{"compound": "VMnCoGa", "space_group": "P-43m, no. 215", "method": "DFT (PBE)", "unit cell volume [Å³]": 190.2, "number of formula units Z": 4}
{"compound": "Pb2CuTeO6", "space_group": "I4/m, no. 87", "method": "r2SCAN+rVV10", "unit-cell volume (Z = 2) [Å³]": 255.4}
{"compound": "Y4Ga4O11", "space_group": "P1", "method": "r2SCAN+rVV10", "unit cell volume [Å³]": 219.3, "number of formula units Z": 1}
{"compound": "LiMg2InO4", "space_group": "Cmmm", "method": "r2SCAN meta-GGA", "volume of the conventional unit cell [Å³]": 160.6, "number of formula units Z": 2}
{"compound": "(NF3)(CF4)", "space_group": "R3m, no. 160", "method": "HSE06+D3", "unit-cell volume (hexagonal axes) [Å³]": 466.3, "number of atoms in the cell": 27}
{"compound": "In5Sb4As", "space_group": "R3m, no. 160", "method": "DFT (PBEsol)", "cell volume V (hexagonal axes) [Å³]": 1001, "number of formula units Z": 3, "volume per atom [Å³]": 33.35}
{"compound": "Mg3Zn3S5Se", "space_group": "P3m1", "method": "DFT (PBEsol)", "conventional cell volume (Z = 1) [Å³]": 256.9}
{"compound": "Ba2CaO2I2", "space_group": "I4/mmm", "method": "HSEsol", "cell volume [Å³]": 370.4, "number of atoms in the cell": 14, "volume per atom [Å³]": 26.46}
{"compound": "LaSO", "space_group": "Cmce, no. 64", "method": "DFT (PBEsol)", "cell volume V [Å³]": 453.8, "number of atoms in the cell": 24, "volume per atom [Å³]": 18.91}
{"compound": "BaTiInSi2", "space_group": "Cmmm, no. 65", "method": "DFT (PBE)", "unit-cell volume (20 atoms) [Å³]": 470.8}
{"compound": "NaNi2O4", "space_group": "I41/amd, no. 141", "method": "r2SCAN meta-GGA", "cell volume (28 atoms) [Å³]": 287.3}
{"compound": "ThSb3N", "space_group": "P21/m", "method": "r2SCAN+rVV10", "volume of the unit cell [Å³]": 518.8, "number of atoms in the cell": 20}